DFT results

DFT-r2SCAN gives the neutral Ti vacancy (VTi) in HfTiN₂ (space group I4₁/amd) (Ti-rich) a defect formation energy of 1.97 eV.
SOGGA gives the neutral Nb vacancy (VNb) in Nb₃Zn (space group Pm3̄n) (32-atom cell, Zn-rich) (remark: doubtful: it includes the strain energy of another functional's geometry) a defect formation energy of 2.40 eV.